Simulation summary

formula & symmetry & case & functional & remark & result \\
\hline
MgRhCuSn & F-43m & - & DFT-HSE06 & - & single-crystal elastic constant C44 75.87 GPa; VRH Poisson's ratio 0.355 \\
ZnCd$_{2}$S$_{3}$ & #44 & (010) face, outermost layer CdS, subsurface ZnS & DFT-r2SCAN & - & theoretical band gap at the surface 1.77 eV \\
In$_{2}$CuZr & #123 & - & DFT-r2SCAN & - & interband part of Im ε(ω) at a photon energy of 3 eV 15; interband part of Im ε(ω) at a photon energy of 5 eV 13 \\
Ti$_{4}$GeAs$_{7}$ & #6 & - & DFT-r2SCAN & - & product of resistivity and electron mean free path along the least favourable axis 156 ×10⁻¹⁶ Ω m² \\
V2WMo2 & R-3m & - & DFT-r2SCAN & - & energy below which phonons contribute half of the electrical resistivity at 77 K 21 meV \\
W$_{2}$SnTi$_{2}$PbO$_{12}$ & #1 & - & DFT-r2SCAN & - & mass density 7.32 g/cm3; cohesive energy 6.10 eV per atom \\
GaIrNiTi & #119 & - & DFT-r2SCAN & - & average imaginary part of the interband relative permittivity (800–2500 nm) 31 \\
C$_{15}$H$_{11}$Cl$_{2}$NO$_{4}$ & #2 & - & r²SCAN+rVV10 & - & enthalpy of formation -0.17 eV per atom \\
Ni$_{9}$VGe$_{2}$ & #123 & - & DFT-r2SCAN & - & DOS(E$_{F}$) 0.41 per eV per atom \\
Na3AsS3 & P213 & As on S's site, in the growth that favours it most & r²SCAN with HSE06 band edges & - & ΔH$_{f}$ (E$_{F}$ = E$_{VBM}$ + E$_{g}$/2) 1.42 eV \\
Rb$_{3}$BAsP & #9 & - & DFT-HSE06 & - & theoretical smallest direct band-gap energy E$_{g}$,dir 2.48 eV; theoretical band gap with SOC 2.25 eV \\
PdMo$_{2}$Si$_{3}$ & #38 & with the lattice vectors of Mo$_{2}$GeSi$_{3}$ & DFT-HSE06 & without LO-TO splitting & highest-frequency Γ mode without LO–TO splitting 351 1/cm \\